Calculated properties

crystal, space group, theory, result
AsIn6P4Sb, "Cm, no. 8", GGA-PBEsol, volume of the unit cell 654.4 Å³; number of formula units Z 2; volume per atom 27.27 Å³
ClH2Nd, "R-3m, no. 166", r2SCAN+rVV10, volume of the unit cell (hexagonal axes) 386.2 Å³; number of formula units Z 6
Al3NiPtRh, "P4mm, no. 99", MACE-MPA-0 (machine-learned potential), volume of the unit cell 80.16 Å³; number of formula units Z 1
S4SnTa, "P-6m2, no. 187", PBE+D3(BJ), volume of the unit cell 121.7 Å³; number of atoms in the cell 6
GeN8Sn3Zn4, "P1, no. 1", GGA-PBEsol, volume of the unit cell 205.9 Å³; number of formula units Z 1
CrMoO12Re2, "I4/mmm, no. 139", PET-OMAD-S (machine-learned potential), volume of the unit cell 411.4 Å³; number of formula units Z 2
Tm-123 (TmBCO), -, GGA-PBEsol, volume of the unit cell 166.1 Å³; number of atoms in the cell 13; volume per atom 12.78 Å³
AgAuCl4Tl2, "P42/mcm, no. 132", r2SCAN+rVV10, volume of the unit cell (Z = 2) 410.2 Å³
As2BaCoNi, "I-4m2, no. 119", GGA-PBEsol, volume of the unit cell (10 atoms) 191.7 Å³
Cs2In3Sb3Te, "Cm, no. 8", r2SCAN+rVV10, volume of the unit cell 1403 Å³; number of formula units Z 4
AgS, "C2/m, no. 12", PET-OMat-S (machine-learned potential), volume of the unit cell (Z = 4) 161.0 Å³
CuInSb2, "Cmmm, no. 65", r²SCAN, volume of the unit cell (8 atoms) 200.8 Å³
N3Zn5, "P-3m1, no. 164", r²SCAN, volume of the unit cell 1053 Å³; number of atoms in the cell 80
DyGa3, "R-3m, no. 166", r²SCAN, "volume of the unit cell (hexagonal axes, Z = 12) 906.7 Å³"
Li6MoO6, "R-3, no. 148", GGA-PBE, "volume of the unit cell (hexagonal axes, Z = 3) 387.7 Å³; volume per atom 9.940 Å³"
strontium triarsenide, "C2/m, no. 12", r2SCAN+rVV10, volume of the unit cell (16 atoms) 399.8 Å³
Pt2Ta, "Cmcm, no. 63", GGA-PBEsol, volume of the unit cell (12 atoms) 190.2 Å³
Ca3Ga, "Fm-3m, no. 225", r²SCAN, volume of the unit cell (16 atoms) 485.9 Å³; volume per atom 30.37 Å³
O5Pb2U, "Pbcn, no. 60", HSE06+D3, volume of the unit cell (Z = 4) 556.5 Å³; volume per atom 17.39 Å³
Pt2Ru3W3, "Pmmm, no. 47", r²SCAN, volume of the unit cell (Z = 1) 117.3 Å³
Sr2Au, Pnnm, PET-MAD-S 1.6 (machine-learned potential), volume of the unit cell 248.0 Å³; number of formula units Z 2
BC2N, P2221, GGA-PBEsol, volume of the unit cell (8 atoms) 46.67 Å³
AgGe32Si31, P-43m, r²SCAN, volume of the unit cell (64 atoms) 1371 Å³; volume per atom 21.42 Å³
orthorhombic perovskite strontium zirconate, "Pnma, no. 62", HSE06, volume of the unit cell (Z = 4) 275.8 Å³
AlB2-type vanadium diboride, "P6/mmm, no. 191", GGA-PBE, volume of the unit cell (Z = 1) 23.66 Å³
NbSi6Ta2, "C222, no. 21", MACE-MPA-0 (machine-learned potential), volume of the unit cell 261.4 Å³; number of formula units Z 2
Mg2MnN3, "Cmc21, no. 36", GGA-PBE, volume of the unit cell (24 atoms) 287.5 Å³
Al3As2P, "P3m1, no. 156", GFN1-xTB (tight binding), volume of the unit cell 129.1 Å³; number of atoms in the cell 6; volume per atom 21.51 Å³
GeSi, "P63mc, no. 186", HSE06, volume of the unit cell 170.9 Å³; number of atoms in the cell 8; volume per atom 21.36 Å³
calcium plumbate, "I4/mmm, no. 139", GGA-PBEsol, volume of the unit cell (Z = 2) 209.9 Å³; volume per atom 14.99 Å³
NbW2Mo8, C2/m, SevenNet-0 (machine-learned potential), volume of the unit cell (22 atoms) 356.8 Å³
CuPt2Zn, "Fm-3m, no. 225", BEEF-vdW, volume of the unit cell (Z = 4) 231.0 Å³